HSE predicts that CuZrF6 (C2/m) (remark: doubtful) has a cell volume of 263.6 Å³ and a number of atoms in the cell of 16.

r²SCAN+D4 predicts that iridium ditelluride (P-3m1) has a cell volume (3 atoms) of 73.23 Å³.

GGA-PBEsol gives Cd2Co (Fddd) a cell volume V of 819.9 Å³, a number of formula units Z of 16 and a volume per atom of 17.08 Å³.

rMS-RPBEl predicts that zinc monoxide (P3m1) has a unit cell volume of 123.8 Å³ and a number of formula units Z of 5.

r²SCAN gives MgZnNa2F6 (Fm-3m) a volume of the unit cell of 487.1 Å³, a number of atoms in the cell of 40 and a volume per atom of 12.18 Å³.

r²SCAN gives manganese fluorotitanate (P-1) a unit cell volume (Z = 1) of 110.4 Å³.

HSE predicts that Mn2V (I4/mmm) has a unit cell volume of 67.05 Å³, a number of formula units Z of 2 and a volume per atom of 11.17 Å³.

PET-OMat-S (machine-learned potential) gives NbNaO2S (P4/mmm) a cell volume of 79.50 Å³, a number of atoms in the cell of 5 and a volume per atom of 15.90 Å³.

r²SCAN+rVV10 predicts that CdTlBr3 (Cmcm) has a unit cell volume (Z = 4) of 591.4 Å³.

r²SCAN gives Sr5Se3STe (Cm) a unit cell volume of 631.7 Å³ and a number of formula units Z of 2.

HSE gives LaAs2O4Br (P4/mmm) a unit cell volume (Z = 1) of 123.9 Å³.

r²SCAN predicts that PtLa2Ge2 (C2/m) has a unit-cell volume (Z = 4) of 493.8 Å³.

r²SCAN gives CsBa5Ta4Nb2O18 (Pmmm) a unit cell volume (30 atoms) of 412.8 Å³ and a volume per atom of 13.76 Å³.

GGA-PBE predicts that Ge2SeTe (R-3m) has a unit cell volume (hexagonal axes, 12 atoms) of 301.3 Å³.

GGA-PBEsol gives V3TaC4 (Pm-3m) a volume of the unit cell of 75.25 Å³ and a number of atoms in the cell of 8.

r²SCAN predicts that BeCu2GeS4 (I-4) has a cell volume of 274.1 Å³ and a number of atoms in the cell of 16.

r²SCAN predicts that Zn3HgSe4 (R3m) has a volume of the unit cell (hexagonal axes) of 583.2 Å³ and a number of atoms in the cell of 24.

r²SCAN gives Dy8Si8O27 (P2/m) a unit cell volume (43 atoms) of 567.6 Å³.

r²SCAN predicts that WZrN2 (P-6m2) has a unit-cell volume of 44.54 Å³ and a number of atoms in the cell of 4.

MACE-MPA-0 (machine-learned potential) gives Ti3AlN (Pm-3m) a conventional cell volume of 70.33 Å³ and a number of atoms in the cell of 5.

r²SCAN predicts that HHgOF (Pnma) has a unit-cell volume (Z = 4) of 209.5 Å³ and a volume per atom of 13.10 Å³.

r²SCAN predicts that MoRuAg (I4mm) has a unit cell volume of 94.97 Å³, a number of atoms in the cell of 6 and a volume per atom of 15.83 Å³.

MACE-MPA-0 (machine-learned potential) predicts that Ag2GeTe2Se (Cmc21) has a cell volume V (Z = 4) of 731.6 Å³ and a volume per atom of 30.48 Å³.

GGA-PBE gives rock-salt InSe (Fm-3m) a unit cell volume (Z = 4) of 206.9 Å³ and a volume per atom of 25.86 Å³.